DFT results

Within PET-OMat-S (machine-learned potential), rhombohedral WB2 (R-3m) is found to have a unit cell volume (hexagonal axes) of 86.08 Å³ and a number of atoms in the cell of 9.
hcp Sr (P6_3/mmc) was studied in CHGNet 0.3.0 (machine-learned potential), where its unit cell volume (2 atoms) equals 109.7 Å³.
Al2ZnO4 spinel (Fd-3m) was studied in r2SCAN0, where its unit cell volume (Z = 8) equals 517.4 Å³ and its volume per atom equals 9.240 Å³.
orthorhombic Hf4SiN2 (Cmcm) was studied in DFT (r2SCAN), where its unit cell volume (28 atoms) equals 410.8 Å³.
Within r2SCAN+rVV10, tetragonal BiCd2Ba2Sb3 (P-4m2) is found to have a unit cell volume (Z = 1) of 258.2 Å³.
Within HSEsol, tetragonal AlAgSi2P4 (I-42m) is found to have a unit cell volume (16 atoms) of 306.9 Å³ and a volume per atom of 19.18 Å³.
Within DFT (r2SCAN), orthorhombic ordered Mo0.25W0.75 (Immm) is found to have a unit cell volume of 126.7 Å³ and a number of atoms in the cell of 8.
monoclinic ZrVS3Se (Cm) was studied in r2SCAN+D3(BJ), where its unit cell volume (Z = 2) equals 251.0 Å³.
Within DFT (r2SCAN), 1T-PtTe2 is found to have a unit cell volume of 78.21 Å³, a number of atoms in the cell of 3 and a volume per atom of 26.07 Å³.
orthorhombic W5Ta3 (Pmm2) was studied in N12, where its unit cell volume (8 atoms) equals 133.3 Å³ and its volume per atom equals 16.67 Å³.
monoclinic MnC2O6 (P2_1/c) was studied in r2SCAN+U, where its unit cell volume (18 atoms) equals 180.9 Å³ and its volume per atom equals 10.05 Å³.
Re7Os (P-6m2) was studied in DFT (LDA), where its unit cell volume (Z = 1) equals 113.2 Å³ and its volume per atom equals 14.14 Å³.